crystal	space group	theory	isochoric molar heat capacity at 50 K [J/(mol K)]	isochoric molar heat capacity at 100 K [J/(mol K)]	isochoric molar heat capacity at 200 K [J/(mol K)]	isochoric molar heat capacity at 298 K [J/(mol K)]	isochoric molar heat capacity at 600 K [J/(mol K)]	isochoric molar heat capacity at 1000 K [J/(mol K)]
Na2CeS3	C2/m, No. 12	r²SCAN	39.0	93.0	130.8	140.4	147.6	148.8
Ag6V2O5(AsO4)2	C2/c, No. 15	r²SCAN	150	258	384	453	531	557
C4H4Li2O6	Cc, No. 9	r2SCAN+rVV10	29	69	134	184	278	334
TiNb(PO4)3	R3c, No. 161	r²SCAN	41	105	207	270	364	400
GaSi3C3N	Pm, No. 6	r²SCAN	4.8	25.6	74.4	113.6	168.8	187.2
BaY2O4	Cmcm, No. 63	r²SCAN	26.6	70.0	125.3	148.4	167.3	171.5
Y3WO6(BO3)	P63, No. 173	r²SCAN	36	104	199	251	314	335
La2FeGeO6	P-1	r2SCAN+U	37	92	165	201	235	244
ZrTi3N	Pm-3m, No. 221	r²SCAN	18.0	56.5	94.0	108.0	120.0	123.0
LaCoB3O7	Cmme, No. 67	r2SCAN+U	17	54	121	174	251	280
ScRh3C	Pm-3m, No. 221	r²SCAN	32.0	70.0	98.5	110.0	120.5	123.0
Ba2MgO3	C2/c, No. 15	r²SCAN	34.8	71.4	111.0	128.4	143.4	147.6